DFT results

| Crystal | Symmetry | Theory | Hole effective mass (harmonic mean over directions) [m_0] | Modulus of rigidity (Hill average) [GPa] | E_Hill [GPa] | Maximum zone-centre phonon frequency ω_max of the modelled cell [cm-1] | Polycrystalline Poisson's ratio ν (Hill average) | vL (polycrystal) [km/s] |
|---|---|---|---|---|---|---|---|---|
| Cu2CdSiS2Te2 | C2 | PBEsol | 0.217 | 26.09 | 69.46 | 459.0 | 0.331 | 4.379 |